DFT results

formula	symmetry	method	result
YAu<sub>2</sub>Cd	Fm-3m	r²SCAN	plasma frequency 6.72 eV; rms electron group velocity at E<sub>F</sub> 8.65 ×10⁵ m/s; electrical resistivity times electron MFP 9.95 ×10⁻¹⁶ Ω m²
CsLiAuSb	R3m	r2SCAN+rVV10	plasma frequency 0.52 eV; rms electron group velocity at E<sub>F</sub> 4.54 ×10⁵ m/s; lowest free-carrier plasma energy 0.08 eV; largest principal plasma frequency 0.63 eV; electrical resistivity times electron mean free path (ρ·λ) for transport along the best axis 745 ×10⁻¹⁶ Ω m²
SrRh<sub>4</sub>Ge<sub>6</sub>	I-42m	r²SCAN	plasma frequency 2.81 eV; rms electron group velocity at E<sub>F</sub> 5.44 ×10⁵ m/s; electrical resistivity times electron MFP 36.9 ×10⁻¹⁶ Ω m²; lowest free-carrier plasma energy 1.25 eV; largest principal plasma frequency 3.33 eV; electrical resistivity times electron mean free path (ρ·λ) for transport along the best axis 26.9 ×10⁻¹⁶ Ω m²
Sc2CuAl3	P63/mmc	r²SCAN	plasma frequency 3.55 eV; rms electron group velocity at E<sub>F</sub> 3.58 ×10⁵ m/s; electrical resistivity times electron MFP 14.9 ×10⁻¹⁶ Ω m²; lowest free-carrier plasma energy 3.42 eV; largest principal plasma frequency 3.80 eV; electrical resistivity times electron mean free path (ρ·λ) for transport along the best axis 12.9 ×10⁻¹⁶ Ω m²
La3In2Ge	P-3m1	r²SCAN	plasma frequency 3.00 eV; rms electron group velocity at E<sub>F</sub> 4.77 ×10⁵ m/s; electrical resistivity times electron MFP 28.4 ×10⁻¹⁶ Ω m²; lowest free-carrier plasma energy 2.90 eV; largest principal plasma frequency 3.19 eV; electrical resistivity times electron mean free path (ρ·λ) for transport along the best axis 27.3 ×10⁻¹⁶ Ω m²
Mn<sub>2</sub>FeAl	Pmmm	r²SCAN	plasma frequency 2.34 eV; rms electron group velocity at E<sub>F</sub> 2.39 ×10⁵ m/s; electrical resistivity times electron MFP 22.7 ×10⁻¹⁶ Ω m²; lowest free-carrier plasma energy 1.29 eV; largest principal plasma frequency 2.74 eV; electrical resistivity times electron mean free path (ρ·λ) for transport along the best axis 16.1 ×10⁻¹⁶ Ω m²
SrLa2AlO	P4/mmm	r2SCAN+rVV10	plasma frequency 3.04 eV; rms electron group velocity at E<sub>F</sub> 4.74 ×10⁵ m/s; electrical resistivity times electron MFP 25.9 ×10⁻¹⁶ Ω m²; lowest free-carrier plasma energy 2.56 eV; largest principal plasma frequency 3.25 eV; electrical resistivity times electron mean free path (ρ·λ) for transport along the best axis 22.8 ×10⁻¹⁶ Ω m²
CuAl<sub>3</sub>	P4<sub>2</sub>/n	r²SCAN	plasma frequency 5.91 eV; rms electron group velocity at E<sub>F</sub> 8.23 ×10⁵ m/s; electrical resistivity times electron MFP 12.6 ×10⁻¹⁶ Ω m²; lowest free-carrier plasma energy 5.33 eV; largest principal plasma frequency 6.18 eV; electrical resistivity times electron mean free path (ρ·λ) for transport along the best axis 11.7 ×10⁻¹⁶ Ω m²
Ta2Co5AlB2	P4/mbm	r²SCAN	plasma frequency 2.48 eV; rms electron group velocity at E<sub>F</sub> 2.29 ×10⁵ m/s; electrical resistivity times electron MFP 20.6 ×10⁻¹⁶ Ω m²; lowest free-carrier plasma energy 1.67 eV; largest principal plasma frequency 3.60 eV; electrical resistivity times electron mean free path (ρ·λ) for transport along the best axis 11.0 ×10⁻¹⁶ Ω m²
La<sub>2</sub>MnPt<sub>3</sub>Ga<sub>4</sub>	P-4m2	r²SCAN	plasma frequency 3.13 eV; rms electron group velocity at E<sub>F</sub> 3.45 ×10⁵ m/s; electrical resistivity times electron MFP 19.6 ×10⁻¹⁶ Ω m²; lowest free-carrier plasma energy 2.03 eV; largest principal plasma frequency 3.55 eV; electrical resistivity times electron mean free path (ρ·λ) for transport along the best axis 15.4 ×10⁻¹⁶ Ω m²
DyIrSi<sub>3</sub>	I4mm	r²SCAN	plasma frequency 4.19 eV; rms electron group velocity at E<sub>F</sub> 6.79 ×10⁵ m/s; electrical resistivity times electron MFP 20.0 ×10⁻¹⁶ Ω m²; lowest free-carrier plasma energy 4.15 eV; largest principal plasma frequency 4.21 eV; electrical resistivity times electron mean free path (ρ·λ) for transport along the best axis 18.5 ×10⁻¹⁶ Ω m²
La<sub>11</sub>Co<sub>5</sub>In	C2/m	r²SCAN	plasma frequency 1.83 eV; rms electron group velocity at E<sub>F</sub> 2.21 ×10⁵ m/s; electrical resistivity times electron MFP 35.3 ×10⁻¹⁶ Ω m²; lowest free-carrier plasma energy 1.57 eV; largest principal plasma frequency 2.14 eV; electrical resistivity times electron mean free path (ρ·λ) for transport along the best axis 26.8 ×10⁻¹⁶ Ω m²
CuSnP	P-6m2	r²SCAN	plasma frequency 5.34 eV; rms electron group velocity at E<sub>F</sub> 9.46 ×10⁵ m/s; electrical resistivity times electron MFP 17.1 ×10⁻¹⁶ Ω m²; lowest free-carrier plasma energy 4.42 eV; largest principal plasma frequency 5.75 eV; electrical resistivity times electron mean free path (ρ·λ) for transport along the best axis 14.5 ×10⁻¹⁶ Ω m²
BaCrS<sub>3</sub>	Pnma	r²SCAN	plasma frequency 0.60 eV; rms electron group velocity at E<sub>F</sub> 1.30 ×10⁵ m/s; electrical resistivity times electron MFP 207 ×10⁻¹⁶ Ω m²; lowest free-carrier plasma energy 0.53 eV; largest principal plasma frequency 0.68 eV; electrical resistivity times electron mean free path (ρ·λ) for transport along the best axis 155 ×10⁻¹⁶ Ω m²
Zr<sub>2</sub>CuZn<sub>16</sub>	R3m	r²SCAN	plasma frequency 3.91 eV; rms electron group velocity at E<sub>F</sub> 6.28 ×10⁵ m/s; electrical resistivity times electron MFP 21.1 ×10⁻¹⁶ Ω m²; lowest free-carrier plasma energy 3.86 eV; largest principal plasma frequency 4.01 eV; electrical resistivity times electron mean free path (ρ·λ) for transport along the best axis 21.1 ×10⁻¹⁶ Ω m²
EuNiAl<sub>4</sub>Si<sub>2</sub>	P4/mmm	r²SCAN	plasma frequency 3.46 eV; rms electron group velocity at E<sub>F</sub> 5.68 ×10⁵ m/s; electrical resistivity times electron MFP 25.2 ×10⁻¹⁶ Ω m²; lowest free-carrier plasma energy 3.05 eV; largest principal plasma frequency 3.65 eV; electrical resistivity times electron mean free path (ρ·λ) for transport along the best axis 23.3 ×10⁻¹⁶ Ω m²
Sc<sub>3</sub>AlGe<sub>2</sub>	Immm	r²SCAN	plasma frequency 3.19 eV; rms electron group velocity at E<sub>F</sub> 3.61 ×10⁵ m/s; electrical resistivity times electron MFP 18.2 ×10⁻¹⁶ Ω m²; lowest free-carrier plasma energy 2.12 eV; largest principal plasma frequency 4.25 eV; electrical resistivity times electron mean free path (ρ·λ) for transport along the best axis 10.2 ×10⁻¹⁶ Ω m²
BaPt<sub>2</sub>In<sub>2</sub>	I4/mmm	r²SCAN	plasma frequency 5.31 eV; rms electron group velocity at E<sub>F</sub> 6.86 ×10⁵ m/s; electrical resistivity times electron MFP 12.7 ×10⁻¹⁶ Ω m²; lowest free-carrier plasma energy 4.52 eV; largest principal plasma frequency 5.67 eV; electrical resistivity times electron mean free path (ρ·λ) for transport along the best axis 10.7 ×10⁻¹⁶ Ω m²
SrPt<sub>2</sub>Ga<sub>2</sub>	P4/nmm	r²SCAN	plasma frequency 4.80 eV; rms electron group velocity at E<sub>F</sub> 6.16 ×10⁵ m/s; electrical resistivity times electron MFP 13.9 ×10⁻¹⁶ Ω m²; lowest free-carrier plasma energy 3.20 eV; largest principal plasma frequency 5.42 eV; electrical resistivity times electron mean free path (ρ·λ) for transport along the best axis 10.7 ×10⁻¹⁶ Ω m²
La<sub>5</sub>Co<sub>2</sub>Cu<sub>5</sub>	C2/m	r²SCAN	plasma frequency 1.97 eV; rms electron group velocity at E<sub>F</sub> 1.99 ×10⁵ m/s; electrical resistivity times electron MFP 28.0 ×10⁻¹⁶ Ω m²; lowest free-carrier plasma energy 1.73 eV; largest principal plasma frequency 2.11 eV; electrical resistivity times electron mean free path (ρ·λ) for transport along the best axis 25.2 ×10⁻¹⁶ Ω m²
FePtO<sub>4</sub>	I4<sub>1</sub>md	r2SCAN+U	plasma frequency 1.07 eV; rms electron group velocity at E<sub>F</sub> 1.45 ×10⁵ m/s; electrical resistivity times electron MFP 69.4 ×10⁻¹⁶ Ω m²; lowest free-carrier plasma energy 0.79 eV; largest principal plasma frequency 1.19 eV; electrical resistivity times electron mean free path (ρ·λ) for transport along the best axis 57.8 ×10⁻¹⁶ Ω m²
Y<sub>6</sub>Mg<sub>23</sub>Pt	Fm-3m	r²SCAN	plasma frequency 2.29 eV; rms electron group velocity at E<sub>F</sub> 2.42 ×10⁵ m/s; electrical resistivity times electron MFP 25.2 ×10⁻¹⁶ Ω m²
Ni<sub>3</sub>AuGe<sub>6</sub>	R-3m	r²SCAN	plasma frequency 5.29 eV; rms electron group velocity at E<sub>F</sub> 7.41 ×10⁵ m/s; electrical resistivity times electron MFP 13.7 ×10⁻¹⁶ Ω m²; lowest free-carrier plasma energy 3.51 eV; largest principal plasma frequency 5.99 eV; electrical resistivity times electron mean free path (ρ·λ) for transport along the best axis 10.9 ×10⁻¹⁶ Ω m²
Mg<sub>4</sub>In	I4/m	r²SCAN	plasma frequency 7.25 eV; rms electron group velocity at E<sub>F</sub> 10.8 ×10⁵ m/s; electrical resistivity times electron MFP 10.8 ×10⁻¹⁶ Ω m²; lowest free-carrier plasma energy 7.16 eV; largest principal plasma frequency 7.43 eV; electrical resistivity times electron mean free path (ρ·λ) for transport along the best axis 10.2 ×10⁻¹⁶ Ω m²
LaNiPdAl	P6<sub>3</sub>mc	r²SCAN	plasma frequency 4.59 eV; rms electron group velocity at E<sub>F</sub> 5.10 ×10⁵ m/s; electrical resistivity times electron MFP 12.7 ×10⁻¹⁶ Ω m²; lowest free-carrier plasma energy 3.60 eV; largest principal plasma frequency 5.02 eV; electrical resistivity times electron mean free path (ρ·λ) for transport along the best axis 11.1 ×10⁻¹⁶ Ω m²
Y4PdPSe2	No. 10	r²SCAN	plasma frequency 2.60 eV; rms electron group velocity at E<sub>F</sub> 3.42 ×10⁵ m/s; electrical resistivity times electron MFP 26.0 ×10⁻¹⁶ Ω m²; lowest free-carrier plasma energy 1.97 eV; largest principal plasma frequency 2.88 eV; electrical resistivity times electron mean free path (ρ·λ) for transport along the best axis 21.3 ×10⁻¹⁶ Ω m²
YNi<sub>2</sub>Ga<sub>3</sub>	P6/mmm	r²SCAN	plasma frequency 3.77 eV; rms electron group velocity at E<sub>F</sub> 4.47 ×10⁵ m/s; electrical resistivity times electron MFP 17.3 ×10⁻¹⁶ Ω m²; lowest free-carrier plasma energy 3.57 eV; largest principal plasma frequency 4.15 eV; electrical resistivity times electron mean free path (ρ·λ) for transport along the best axis 15.5 ×10⁻¹⁶ Ω m²
Ba<sub>12</sub>SrPd<sub>7</sub>	R-3	r²SCAN	plasma frequency 1.24 eV; rms electron group velocity at E<sub>F</sub> 2.58 ×10⁵ m/s; electrical resistivity times electron MFP 92.5 ×10⁻¹⁶ Ω m²; lowest free-carrier plasma energy 1.12 eV; largest principal plasma frequency 1.29 eV; electrical resistivity times electron mean free path (ρ·λ) for transport along the best axis 86.0 ×10⁻¹⁶ Ω m²
Ba<sub>3</sub>Ag<sub>2</sub>Au	Cmmm	r²SCAN	plasma frequency 4.40 eV; rms electron group velocity at E<sub>F</sub> 5.24 ×10⁵ m/s; electrical resistivity times electron MFP 14.1 ×10⁻¹⁶ Ω m²; lowest free-carrier plasma energy 4.38 eV; largest principal plasma frequency 4.43 eV; electrical resistivity times electron mean free path (ρ·λ) for transport along the best axis 13.9 ×10⁻¹⁶ Ω m²
TiRhPdIn	F-43m	r²SCAN	plasma frequency 3.75 eV; rms electron group velocity at E<sub>F</sub> 3.21 ×10⁵ m/s; electrical resistivity times electron MFP 11.8 ×10⁻¹⁶ Ω m²
Sn4AsTe7	P-3m1	r2SCAN+rVV10	plasma frequency 2.65 eV; rms electron group velocity at E<sub>F</sub> 4.74 ×10⁵ m/s; electrical resistivity times electron MFP 35.8 ×10⁻¹⁶ Ω m²; lowest free-carrier plasma energy 2.00 eV; largest principal plasma frequency 2.92 eV; electrical resistivity times electron mean free path (ρ·λ) for transport along the best axis 30.9 ×10⁻¹⁶ Ω m²
FeCo<sub>2</sub>Ni<sub>9</sub>	P4/mmm	r²SCAN	plasma frequency 6.47 eV; rms electron group velocity at E<sub>F</sub> 4.60 ×10⁵ m/s; electrical resistivity times electron MFP 7.57 ×10⁻¹⁶ Ω m²; lowest free-carrier plasma energy 6.38 eV; largest principal plasma frequency 6.51 eV; electrical resistivity times electron mean free path (ρ·λ) for transport along the best axis 7.16 ×10⁻¹⁶ Ω m²